When SrPd₂In (space group P6₃/mmc, #194) (-1% uniaxial strain along [11-20]) is calculated with hybrid DFT (HSE06), the lowest zone-center optical phonon frequency (negative if imaginary) is 36.02 cm-1.
When NiAuTe (space group F-43m, #216) is calculated with DFT-PBEsol, the lowest zone-center optical phonon frequency (negative if imaginary) is 100.1 cm-1, the λ is 0.813 and the electron mean free path (EMFP) at 300 K is 3.117 nm.
When W₄Nb₃ (space group R3m, #160) is calculated with MACE-MPA-0 (machine-learned potential), the lowest zone-center optical phonon frequency (negative if imaginary) is 129.4 cm-1.
We ran DFT (r2SCAN) on CoSc₃N (space group Pm-3m, #221) and found that its lowest zone-center optical phonon frequency (negative if imaginary) is 131.1 cm-1.
We ran DFT (r2SCAN) on AgScS₂ (space group P-4m2, #115) and found that its lowest zone-center optical phonon frequency (negative if imaginary) is 47.78 cm-1.
When TaAs (space group I41md) (+4.5% shear strain between [001] and [110]) is calculated with DFT (LDA), the lowest zone-center optical phonon frequency (negative if imaginary) is 126.9 cm-1.
We ran hybrid DFT (HSE06) on rock-salt indium monoselenide (+2.25% biaxial strain in the (001) plane, other dimensions held) and found that its lowest zone-center optical phonon frequency (negative if imaginary) is 56.71 cm-1.
We ran SevenNet-0+D3(BJ) (machine-learned potential) on Ti₃SO₅ (space group P31m, #157) and found that its lowest zone-center optical phonon frequency (negative if imaginary) is 72.38 cm-1.